Computed values

When Sr4NiFe3O12 (Im-3m) is calculated with DFT-HSE06, the maximum magnitude of the atomic-sphere moment μ(Fe) is 3.33 Bohr magnetons and the maximum magnitude of the atomic-sphere moment μ(Ni) is 1.26 Bohr magnetons.

We ran BEEF-vdW on a nanosheet of monoclinic Mo2VSe6 (Cm) (1 layer) and found that its E_vac − E_CBM is 5.53 eV.

We ran DFT-r2SCAN on tetragonal Na2CdSiS4 (I-4) and found that its ΔE_hull is 20 meV atom⁻¹, its atomization energy per atom is 3.54 eV atom⁻¹ and its calculated density is 2.71 g/cm^3.

When tetragonal W2B (I4/mcm) is calculated with DFT-r2SCAN, the 5d-projected local density of states at the Fermi level per eV per tungsten atom is 0.72 and the 2p-projected local density of states at the Fermi level per eV per boron atom is 0.083.

We ran DFT-HSE06 on SrZnOTe (P63mc) and found that its calculated lowest direct bandgap is 2.890 eV.

We ran DFT-r2SCAN on monoclinic Mg8Pt2Sn (C2/m) and found that its energy width ΔE of the hyperbolic window is 0.00 eV and its average interband contribution to Im(ε) in the 800–2500 nm range is 42.

When Ir (111) on Si2CN4 (100) is calculated with r2SCAN+rVV10 (remark: this method failed a lab check: work of separation), the work of separation is 2.04 J/m2.

We ran r2SCAN with HSE06 band edges on the O vacancy in antiperovskite Ca3SnO (in the growth that favours it most) (remark: further charges may be stable) and found that its formation energy with the Fermi level at midgap is 0.38 eV.